According to HSE06 + spin-orbit coupling, hole carriers in Sr3BiN [Pm-3m, #221] has a Seebeck coefficient at 300 K and a carrier concentration of 1e+18 cm⁻³ of 318 μV/K, a Seebeck coefficient at 300 K and a carrier concentration of 1e+19 cm⁻³ of 141 μV/K and a Seebeck coefficient at 300 K and a carrier concentration of 1e+20 cm⁻³ of 43 μV/K.
According to DFT (r2SCAN), a neutral Ti vacancy in Ti6PdSn [Pm-3] (32-atom cell) has a near-Fermi-level density of states (DOS, window half-width ≈ 0.4 eV) of 1.200 states/eV per atom.
At the DFT (r2SCAN) level, LaPd4In2Ga [R-3m, #166] shows a La 5d projected DOS at the Fermi level (states/eV per La atom) of 0.88, a La 4f projected DOS at the Fermi level (states/eV per La atom) of 0.077, a Pd 4d projected DOS at the Fermi level (states/eV per Pd atom) of 0.23, an In 5s projected DOS at the Fermi level (states/eV per In atom) of 0.073, an In 5p projected DOS at the Fermi level (states/eV per In atom) of 0.50 and a Ga 4s projected DOS at the Fermi level (states/eV per Ga atom) of 0.086.
At the DFT (r2SCAN) level, vanadium diphosphide (VP2) [C2/m, #12] shows a density of states at the Fermi level of 0.11 per eV per atom.
At the evGW@r²SCAN level, Pd2Cl5F3 [Cm] shows a calculated Eg of 2.06 eV.
According to DFT (r2SCAN), Ta3O [C2/m, #12] has a magnetic moment per atom of 0.00 μ_B/atom.
At the r²SCAN shifted to the HSE06 gap level, thortveitite-type dizinc pyrophosphate shows an energy at which direct absorption first reaches 1 per micrometre of 6.88 eV, a calculated E_onset − Eg of 0.95 eV, an energy at which direct absorption first reaches 10 per micrometre of 8.04 eV, a 589 nm absorption coefficient due to k-conserving transitions of 0.00 per μm and a η_max of an ideal 0.5 μm thick solar cell (direct transitions only) of 0.0 %.
According to hybrid DFT (HSE06), NbZrGe2As2 [P4mm, #99] (fixed HfZrGe2As2 cell) has a calculated Eg of 0.00 eV.
According to DFT (r2SCAN), Ca6N2Se3 [R-3c] (at 600 K) has a phonon frequency below which 50% of the heat is carried for a grain size of 100 nm of 64 1/cm and a phonon frequency below which 90% of the heat is carried for a grain size of 100 nm of 240 1/cm.
At the DFT (r2SCAN) level, Ta6Co6Si [R-3m] shows a volume of 13.4 Å³/atom.
According to DFT (r2SCAN), Ni3CoSe4 [P-43m, #215] has a site-projected magnetic moment of Ni of -0.07 μ_B and a site-projected magnetic moment of Co of 1.67 μ_B.
According to DFT (r2SCAN), Sr2Pt4AuSb3 [P-4m2] has a calculated density of 11 g/cm3.